When orthorhombic NdTiTe3 (Pnma, orthorhombic) is calculated with r2SCAN+rVV10, the formation energy per atom is -1.3 eV/atom.

When rhombohedral LaThN2 (R-3m, rhombohedral) is calculated with r2SCAN, the formation energy per atom is -1.7 eV/atom.

We ran r2SCAN on trigonal MgZnMo2N4 (P-3m1, trigonal) and found that its formation energy per atom is -0.7 eV/atom.

We ran r2SCAN on Sc5Zr4N10 (C2/m) and found that its formation energy per atom is -2.0 eV/atom.

When trigonal SrCd2As2 (P-3m1, trigonal) is calculated with PBEsol, the formation energy per atom is -0.6 eV/atom.

When orthorhombic Zr3MoIr2 (Cmmm, orthorhombic) is calculated with PET-MAD-S 1.6 (machine-learned potential), the formation energy per atom is -0.7 eV/atom.

We ran r2SCAN on Na2AgAuTe2 (Ama2) and found that its formation energy per atom is -0.6 eV/atom.

We ran r2SCAN+rVV10 on trigonal Sr3TeS2 (P-3m1, trigonal) and found that its formation energy per atom is -2.3 eV/atom.

We ran r2SCAN+U on neltnerite (CaMn6SiO12) and found that its formation energy per atom is -2.4 eV/atom.

When cubic Ge3Pb5 (P-43m, cubic) is calculated with HSE06 (remark: doubtful: it includes the strain energy of another functional's geometry), the formation energy per atom is 0.3 eV/atom.

When monoclinic Ra2PaAs3 (C2/m, monoclinic) is calculated with r2SCAN+rVV10, the formation energy per atom is -1.2 eV/atom.

When cubic Rb2LiYI6 (Fm-3m, cubic) is calculated with SevenNet-0 (machine-learned potential), the formation energy per atom is -1.5 eV/atom.

We ran r2SCAN on orthorhombic Y2Ag (Cmcm, orthorhombic) and found that its formation energy per atom is -0.2 eV/atom.

When ScCrPd4Ga2 (P4/mmm) is calculated with r2SCAN, the formation energy per atom is -0.7 eV/atom.

We ran r2SCAN+rVV10 on triclinic C9H9ClN2O2 (P-1, triclinic) and found that its formation energy per atom is -0.2 eV/atom.

When triclinic Ta2NiO4Se2 (P-1, triclinic) is calculated with r2SCAN+rVV10, the formation energy per atom is -2.0 eV/atom.